Calculated properties

monoclinic Li₂ZrF₆ (C2/c), electrons as charge carriers | r2SCAN + spin-orbit coupling (remark: The electrons are so heavy that they may hop rather than move in bands, which the calculation assumes) | peak τ-scaled power factor σS²/τ at 300 K: 8.1 ×10¹⁰ W/(m K² s) | peak τ-scaled power factor σS²/τ at 600 K: 7.5 ×10¹⁰ W/(m K² s) | peak τ-scaled power factor σS²/τ at 900 K: 6.4 ×10¹⁰ W/(m K² s)
tetragonal NiPd₅S (P4/mmm) | DFT-r2SCAN | density ρ: 9.97 g/cm^3
rhombohedral CaGa₃(BO₃)₄ (R32) | DFT-r2SCAN | net magnetization: 0.060 T | spin polarization of the density of states at the Fermi level: -99 %
tetragonal YPd₂Ge₂ (I4/mmm) | DFT-r2SCAN | hyperbolic bandwidth: 0.00 eV | average interband ε₂ between 800 and 2500 nm: 25
monoclinic Pd₁₂Ag₅Au (C2/m) | DFT-r2SCAN | product of resistivity and electron mean free path along the least favourable axis: 12.6 ×10⁻¹⁶ Ω m²
tetragonal SmCu₂Sn₂ (P4/nmm) | DFT-r2SCAN | DOS(EF) (with SOC): 0.31 per eV per atom
ZnO, diffusion of interstitial Ta, q=+3 | DFT-r2SCAN (remark: In r2SCAN a form with the displaced host atom further from the guest, or the host further rearranged, lies up to 0.6 eV below the lowest compact form; In r2SCAN, at the highest saddle, a mostly filled level lies 0.18 eV above the host's conduction edge, so with that method's gap the defect may not hold this charge there) | 2D migration barrier in the (0 0 1) plane: 1.26 eV
trigonal NaTlMoBr₆ (P3̄1c) | r2SCAN+U+rVV10 shifted to the HSE06 gap | zero-frequency electronic refractive index: 2.35 | ε∞: 5.51 | real refractive index (589 nm): 2.22 | birefringence in the long-wavelength limit: 0.133 | optical anisotropy Δn (589 nm): 0.073 | E_onset (direct absorption, α = 1/μm): 1.18 eV
orthorhombic Na₄PdPtTe₄ (Pmc2₁) | DFT-HSE06 | computed min. direct gap: 1.56 eV
monoclinic Ca₃CoO₆ (C2) | r2SCAN+U | net magnetic moment μ: 0.30 μ_B/atom
orthorhombic FeRh₂Al₈ (Immm) | DFT-r2SCAN | formation energy from the elements: -0.55 eV per atom
trigonal Cs₃Sm(PO₄)₂ (P3̄m1) | DFT-r2SCAN | minimum phosphorus–oxygen bond distance d_min: 1.52 Å | minimum samarium–oxygen bond distance d_min: 2.32 Å | minimum cesium–oxygen bond distance d_min: 2.93 Å